DFT results

With r2SCAN+rVV10, we obtain for GeAsTe3 in P21/m, monoclinic a unit cell volume (Z = 2) of 286.5 Å³. Calculations on K2UB2O7 in C2/c, monoclinic with DFT-r2SCAN yield a volume of the unit cell (48 atoms) of 709.9 Å³. With DFT-PBE, we obtain for HfZr2GeO8 in P2/m, monoclinic a cell volume of 146.7 Å³, a number of atoms in the cell of 12 and a volume per atom of 12.23 Å³. Calculations on V3Sn in P4/mmm, tetragonal with BEEF-vdW yield a cell volume V (Z = 1) of 61.86 Å³. With DFT-r2SCAN, we obtain for β-sodium lithium sulfate a conventional cell volume of 491.8 Å³, a number of atoms in the cell of 42 and a volume per atom of 11.71 Å³. Calculations on Mg3SeTe2 in P3m1 with DFT-r2SCAN yield a unit cell volume of 373.0 Å³ and a number of atoms in the cell of 12. With r2SCANh, we obtain for Ti7Sn(CO3)16 in P-1 a conventional cell volume of 830.2 Å³ and a number of formula units Z of 1. Calculations on RbLaSiS4 in Pnma, orthorhombic with r2SCAN+rVV10 yield a volume of the unit cell (28 atoms) of 739.2 Å³. With DFT-r2SCAN, we obtain for K6U5V2O23 in P21/c, monoclinic a conventional cell volume of 1220 Å³ and a number of formula units Z of 2. Calculations on LaY4S6 in Cmcm, orthorhombic with DFT-r2SCAN yield a volume of the unit cell of 1005 Å³, a number of formula units Z of 4 and a volume per atom of 22.83 Å³. Calculations on MgZnSe2 in Cm, monoclinic with DFT-PBEsol yield a unit cell volume of 194.1 Å³ and a number of formula units Z of 2. With DFT-r2SCAN, we obtain for MnPdGa4 in I4/mmm, tetragonal a conventional cell volume of 204.1 Å³ and a number of formula units Z of 2. Calculations on Al2In2NP3 in Cm with DFT-PBEsol yield a unit cell volume of 316.5 Å³, a number of atoms in the cell of 16 and a volume per atom of 19.78 Å³. With DFT-r2SCAN, we obtain for rocksalt cadmium monosulfide in Fm-3m, cubic a cell volume (Z = 4) of 162.7 Å³. Calculations on YAu3O6 in C2/c, monoclinic with DFT-r2SCAN yield a unit cell volume (Z = 4) of 561.2 Å³. Calculations on Ni3Sn2Sb2 in Cm with PET-OMat-S (machine-learned potential) yield a cell volume V of 258.5 Å³ and a number of atoms in the cell of 14. With r2SCAN+rVV10, we obtain for AlSi2HS in P3m1, trigonal a conventional cell volume of 96.31 Å³, a number of atoms in the cell of 5 and a volume per atom of 19.26 Å³. With SevenNet-0 (machine-learned potential), we obtain for Mg2AsO5 in Pnnm a unit cell volume (32 atoms) of 438.9 Å³. With r2SCAN+rVV10, we obtain for ordered Hf1.5Zr1.5O5Se in P21/c, monoclinic a volume of the conventional unit cell of 909.4 Å³, a number of atoms in the cell of 72 and a volume per atom of 12.63 Å³. Calculations on Co5Ir2Pd8 in P-1, triclinic with DFT-r2SCAN yield a unit cell volume of 205.5 Å³ and a number of formula units Z of 1. With DFT (LDA), we obtain for AlSnTe3 in P-31m, trigonal a unit cell volume of 309.9 Å³ and a number of formula units Z of 2. Calculations on K2NaInBr4 in P2/m, monoclinic with SevenNet-l3i5 (machine-learned potential) yield a conventional cell volume of 285.8 Å³ and a number of formula units Z of 1. Calculations on Y10MnCd3 in P63/mmc with DFT-PBE yield a unit cell volume (Z = 2) of 786.2 Å³. With DFT-PBEsol, we obtain for SrBe3P3 in Pm-3n a cell volume V (14 atoms) of 225.4 Å³.